| compound | symmetry | theory | calculated width of the forbidden gap in the insulating spin sub-band [eV] |
|---|---|---|---|
| CaFe2O2(PO4)2 | Fddd, orthorhombic | r²SCAN+U | 2.17 |
| Ag3CuRh2O6 | C2/m, monoclinic | r²SCAN+U | 1.21 |
| Tl3Bi3VS8 | R-3m, rhombohedral | r²SCAN+rVV10 | 0.91 |
| FeTc2O8 | C2/m, monoclinic | r²SCAN+rVV10 | 2.64 |
| Sr3Ru2O7 | Ccce | DFT (r2SCAN) | 0.93 |